Simulation summary

Q: What does r2SCAN give for LaZn2Ga2 (space group Imm2)?
A: The total magnetization per formula unit is 0.00 μB.

Task: estimate the PBEsol result for CuSO4 (space group Cmcm) (remark: other calculations of this phase find no net moment).
Answer: total magnetic moment 1.00 μB/formula unit

Task: estimate the r2SCAN result for Ga₃LaO₆ (space group P6₃/mmc, No. 194).
Answer: magnetic moment per formula unit 0.00 μB

Q: What does r2SCAN give for LiLaGe (space group P63/mmc)?
A: The net moment is 0.00 μB/formula unit.

Task: estimate the PBEsol result for FeP₂S₆V (space group C2, No. 5) (remark: another spin order may be lower).
Answer: magnetic moment per formula unit 1.0 μB

Q: What does LDA give for Co₂GaV (space group P4/mmm, No. 123)?
A: The total magnetic moment is 1.33 μB per formula unit.

Q: What does optB86b-vdW give for Bi₄Ce₃Pd₃ (space group I-43d, No. 220)?
A: The total magnetic moment is 0.00 μB per formula unit.

Task: estimate the r2SCAN+U result for O₁₂V₂W₃ (space group Pbcn, No. 60).
Answer: magnetic moment 0.00 μB per formula unit

Q: What does r2SCAN give for MnO₄Sc₂ (space group Imma, No. 74)?
A: The total magnetic moment is 0.00 μB per formula unit.

Task: estimate the PBEsol result for Sc₂TiZn₆ (space group P6/mmm, No. 191).
Answer: net magnetic moment 0.4 μB/formula unit

Q: What does r2SCAN give for Sc3Zr2PbB8Bi (space group P3m1)?
A: The magnetic moment is 0.00 μB per formula unit.

Q: What does r2SCAN+rVV10 give for Be₃Ca₄F₁₂O₄Se (space group P-4, No. 81)?
A: The magnetic moment is 0.00 μB per formula unit.